Calculated properties

| Formula | Space group | Case | measured | Functional | Remark | Result |
|---|---|---|---|---|---|---|
| MgZrN2 | R-3m | self-trapped electron | - | DFT (r2SCAN) | no self-trapped carrier was found | trapping energy E_trap 0.00 eV |
| tetragonal Ta2Ru | I4/mmm | - | - | DFT (r2SCAN) | - | net spin moment 0.07 Bohr magnetons per atom |
| Nb3SiB | Cmcm | - | - | DFT (r2SCAN) | - | avg. Bader charge (Nb) 0.98 e; avg. Bader charge (Si) -1.33 e; avg. Bader charge (B) -1.61 e |
| rhombohedral Nb2RuPt3 | R-3m | - | - | DFT-PBEsol | - | D_calc 15.12 g/cm³; avg. NN distance r_NN 2.712 Å; lattice parameter a 5.127 Å; c 12.62 Å; mean nearest-neighbour (NN) distance of platinum for a coordination number of 6 2.566 Å |
| tetragonal LaNiP2 | I-4m2 | - | - | DFT (r2SCAN) | - | bulk modulus K 113 GPa |
| cubic Y6ScSe8 | Fm-3m | - | - | DFT (r2SCAN) | - | rms Fermi velocity 0.66 ×10⁶ m/s; logarithmic average phonon frequency ω_log 14 meV; Allen–Dynes root-mean-square phonon frequency ω_2 16 meV; Eliashberg function moment 2∫ω α²F(ω) dω 100 meV²; phonon energy at which the cumulative electron-phonon coupling λ(ω) reaches half its total 13 meV; energy of the highest-frequency phonon mode 27 meV |
| orthorhombic YTa2N4 | Cmcm | - | - | DFT (r2SCAN) | - | resistivity × MFP, worst axis 97.3 ×10⁻¹⁶ Ω m² |
| tetragonal Mn3PtAs | P-4m2 | - | - | DFT (r2SCAN) | - | cell volume per atom 19.7 Å3/atom |
| orthorhombic MnCoB (103) surface | Pnma | - | - | DFT (r2SCAN) | - | specific surface energy 2.60 J m-2 |
| orthorhombic BaGa2B2O7 | Cmcm | - | - | GW (G0W0 from r2SCAN) | - | theoretical electronic band gap 7.11 eV |
| Ag2Ga2GeO6 | C2/m | at 600 K | - | DFT (r2SCAN) | - | lattice contribution to the thermal conductivity along a within one grain of size 100 nm 5.5 W/(m·K); lattice contribution to the thermal conductivity along b within one grain of size 100 nm 5.2 W/(m·K); phonon thermal conductivity in the c direction inside one 100 nm grain 5.5 W/(m·K) |
| orthorhombic Rb2KHgF5 | Immm | - | - | DFT (r2SCAN) | - | E_above_hull 64 meV/atom; cohesive energy per atom 3.24 eV atom⁻¹; D_calc 4.49 g/cm³; ΔE_f with SOC -2.437 eV atom⁻¹ |
| V2O3(SeO3)2 | P21/c | V vacancy, site 4e at 0.39 0.13 0.63 | - | r2SCAN+rVV10 with HSE06 band edges | - | (+3/+2) defect level above the top of the valence band 0.64 eV; (+3/+2) defect level below the bottom of the conduction band 2.67 eV; (+2/+1) defect level above the top of the valence band 1.45 eV; (+2/+1) defect level below the bottom of the conduction band 1.85 eV; (+1/−1) defect level above the top of the valence band 1.68 eV; (+1/−1) defect level below the bottom of the conduction band 1.62 eV |
| FeNi2 | I41/amd | - | - | DFT (r2SCAN) | - | absorption cross section per particle volume (C_abs/V) for a small sphere immersed in water, 400 to 700 nm 12 μm²/μm³; absorption cross section per particle volume (C_abs/V) for a small sphere immersed in water, 700 to 1350 nm 4.6 μm²/μm³ |
| monoclinic ZrSiO4 (zirconium(IV) silicate) | C2/c | - | ZrSiO4 (body-centred tetragonal, I41/amd): band gap = 6.5 eV (approximate) | LAK | - | theoretical electronic band gap 4.83 eV |
| ilmenite-type CuVO3 | R-3 | substitutional Cl on the O site (Cl_{O}) | - | r2SCAN with HSE06 band edges | further charges may be stable | full width at half maximum of the emission band at room temperature for hole capture at charge 0 0.27 eV |
| cubic InRh5S8 | F-43m | - | - | PBEsol+U | - | maximum polar-mode LO frequency ω_LO 385 cm-1 |
| orthorhombic Ba3Mg4Ge4 | Immm | - | - | DFT (r2SCAN) | - | DOS(E_F) 0.070 per eV per atom |
| orthorhombic LiNiCo2F8 | Cmmm | - | - | r2SCAN+U | - | η_Q(Co) 0.48; size of the Co NMR quadrupolar coupling C_Q 117 MHz; max. NQR freq. (Co) 24.4 MHz |
| MgAl3NOF12 | P1 | - | - | BSE on r2SCAN | - | linear dichroism at the O 1s absorption edge 14.82 Mb; BSE depth of the lowest-energy O K-edge XAS peak below the CBM 7.6 eV |
| tetragonal Hf2FeIr5B2 (111) surface | P4/mbm | - | - | DFT (r2SCAN) | - | specific surface energy 2.61 J m-2 |
| tetragonal Zr5NbCN5 | P4/mmm | substitutional Sb on the Nb site (SbNb), on 1 of 4 sublattice sites | - | DFT (r2SCAN) | - | lattice parameter a 3.252 Å; c 13.80 Å; average bond length at the dopant site (6 nearest neighbors) 2.275 Å; atomic volume change ΔΩ/Ω_0 1.217 % |
| hexagonal Tb3CoGaS7 | P6_3 | - | - | DFT (r2SCAN) | - | average electron effective mass 7.50 m0 |
| rhombohedral GaTiV3Se8 | R3m | - | - | DFT (r2SCAN) | - | mean Ga Bader volume 15.0 Å³; mean Ti Bader volume 9.8 Å³; mean V Bader volume 10.5 Å³; mean Se Bader volume 27.8 Å³ |
| tetragonal Tl2Ac2Ti3O10 | I4/mmm | - | - | hybrid DFT (HSE06) | - | theoretical smallest valence-to-conduction band separation at the same k-point 3.52 eV; theoretical band-gap energy (incl. SOC) 2.55 eV; theoretical lowest direct energy gap with spin–orbit effects 3.45 eV |
| Mn2NiPt9 | P4/mmm | - | - | DFT (r2SCAN) | - | theoretical band-gap energy (incl. SOC) 0.00 eV |
| tetragonal V14FeRu | P4/mmm | - | - | DFT (r2SCAN) | - | distance between the nearest vanadium and iron atoms 2.55 Å; V–V nearest-neighbor distance 2.56 Å; distance between the nearest vanadium and ruthenium atoms 2.57 Å |
| cubic ZrCoNiGa | F-43m | - | - | DFT (r2SCAN) | - | magnetic moment at the Zr site -0.03 μB; magnetic moment at the Co site 1.49 μB; magnetic moment at the Ni site 0.62 μB |
| triclinic Y4Zr3O12 | P-1 | substitutional Co on the Zr site (CoZr), Wyckoff position 1a (0, 0, 0) | - | r2SCAN with HSE06 band edges | - | zero-phonon line for hole capture in charge state -2 3.14 eV; reorganisation energy λ for hole capture by a centre of charge -2 0.95 eV; average phonon energy for hole capture in charge state -2 62 meV; lower bound to the Huang-Rhys S factor for hole capture at a centre in charge state -2 15.3; classical hole capture barrier (q = -2) 1.27 eV; emission peak energy for radiative hole capture in charge state -2 2.20 eV |
| orthorhombic Hf2NiSi3 | Fmmm | - | - | DFT (r2SCAN) | - | avg. Bader charge (Hf) 1.63 e; avg. Bader charge (Ni) -1.38 e; avg. Bader charge (Si) -0.62 e |
| tetragonal Ti4CoCu3 | I4mm | neutral Ti vacancy defect (VTi) (site 1 of 3), vs. pure elements, 32 atoms/cell | - | PET-OMAD-S (machine-learned potential) | - | energy of formation 3.45 eV |
| rhombohedral Pb4MgS4Se | R-3m | - | - | PBE0 | - | cell volume per atom 25.3 Å3/atom |